Simulation summary

double perovskite La₂NiTiO₆ / Boltzmann equation in r2SCAN+U / relative contribution of phonon coherences to the lattice thermal conductivity at 300 K (BTE, r2SCAN+U): 10.65 % / r2SCAN+U average phonon linewidth-to-frequency ratio at 300 K: 2.9 %